Simulation summary

| crystal | symmetry | case | method | remark | result |
|---|---|---|---|---|---|
| ZrGeO4 | I41/amd | temperature: 300 | Boltzmann equation in r2SCAN | - | mean lattice thermal conductivity at 300 K by the Boltzmann equation in r2SCAN 13.83 W/(m K); lattice thermal conductivity in its worst direction at 300 K by the Boltzmann equation in r2SCAN 13.01 W/(m K); ratio of the best direction's lattice thermal conductivity to the worst's at 300 K by the Boltzmann equation in r2SCAN 1.19; mean width of the phonons, as a share of their frequency, at 300 K by the Boltzmann equation in r2SCAN 1.40 %; share of the lattice thermal conductivity that is tunnelling between modes at 300 K by the Boltzmann equation in r2SCAN 4.00 % |
| SSe2Y3 | P-3m1 | - | r²SCAN | - | plasma frequency 5.50 eV; rms Fermi velocity 7.23 ×10⁵ m/s; resistivity times mean free path 12.5 ×10⁻¹⁶ Ω m²; lowest plasma frequency 5.42 eV; highest plasma frequency 5.53 eV; resistivity times mean free path along best axis 12.4 ×10⁻¹⁶ Ω m² |
| AuBaGe2In | I4mm | - | r²SCAN | - | elastic constant (C11) 95.3 GPa; elastic constant (C12) 48.1 GPa; elastic constant (C13) 46.0 GPa; elastic constant (C33) 95.3 GPa; elastic constant (C44) 35.5 GPa; elastic constant (C66) 25.8 GPa |
| chalcopyrite zinc silicon nitride | - | (001)-plane biaxial strain: +2.4% | PET-OMAD-S (machine-learned potential) | - | mean lattice thermal conductivity at 300 K 35.60 W/(m K); lattice thermal conductivity across the c axis at 300 K 35.58 W/(m K); lattice thermal conductivity along the c axis at 300 K 35.64 W/(m K); mean lattice thermal conductivity at 300 K with a single isotope of each element 37.08 W/(m K) |
| CaAgCoCl5 | C2/c | - | r2SCAN+U+rVV10 | - | nearest neighbours (Co–Cl) 2.26 Å; nearest neighbours (Ag–Cl) 2.57 Å; nearest neighbours (Ca–Cl) 2.68 Å |
| Ba2CrTe3 | Pnma | - | r2SCAN+rVV10 | - | field gradient Vzz (Cr) 2.28 ×10²¹ V/m²; field gradient's asymmetry (Cr) 0.24; quadrupole coupling size (Cr) 8.28 MHz; highest NQR line (Cr) 4.18 MHz |
| P6/mmm SrAg5(0001) on P4bm Ba2TiSi2O8(100) | - | - | r2SCAN+rVV10 | - | shortest distance across 2.26 Å; interface dipole 0.893 eV |
| Fe6Ge6Lu | P6/mmm | - | r²SCAN | - | nearest neighbours (Fe–Ge) 2.51 Å; nearest neighbours (Ge–Ge) 2.53 Å; nearest neighbours (Lu–Ge) 2.80 Å |
| AuBiSr | P-6m2 | - | r2SCAN+rVV10 | - | states at Fermi level with spin-orbit coupling 0.21 per eV per atom |
| Hf3S2Se | Cmcm | - | r²SCAN | - | density of states within about 0.4 eV of the Fermi level 0.298 states/eV per atom; highest zone-centre vibration of the computed cell 327.6 cm⁻¹; energy of mixing from HfSe and HfS in the P63/mmc structure 17.48 meV/atom |
| AuCo8Zr3 | P3m1 | - | r²SCAN | - | states at the Fermi level per eV per atom of its element (Zr 4d) 0.74; states at the Fermi level per eV per atom of its element (Co 3d) 1.07; states at the Fermi level per eV per atom of its element (Au 5d) 0.11 |
| Al5Co4Mo | P4/mmm | (100)-plane biaxial strain: -2% | GGA-PBEsol | - | energy relative to the unstrained cell 6.950 meV/atom; mean in-plane stress, positive in tension -4.439 GPa |
| tetragonal ZnP2 (001) with a cubic Sc4C3 (100) overlayer | - | - | r2SCAN+rVV10 with HSE06 band edges | - | valence offset (film less substrate) 1.36 eV; conduction offset (film less substrate) 0.21 eV |
| Mg2ZnSe2S | Cmc21 | - | r²SCAN | - | quadrupole coupling size (Zn) 2.93 MHz; highest NQR line (Zn) 0.817 MHz; field gradient Vzz (Se) 7.12 ×10²¹ V/m²; field gradient's asymmetry (Se) 0.12; field gradient Vzz (S) 3.69 ×10²¹ V/m²; field gradient's asymmetry (S) 0.88 |
| Hf2Zr2N5H | C2 | (103) surface | GGA-PBEsol | - | work function 2.63 eV |
| Ca2Bi2O7 | Imma | - | r²SCAN | has imaginary modes | electronic permittivity 4.84; refractive index 2.20; birefringence 0.085; reflectance below the gap 0.141; electronic polarisability 20.8 Å³ per formula unit; highest polar longitudinal frequency 721 cm-1 |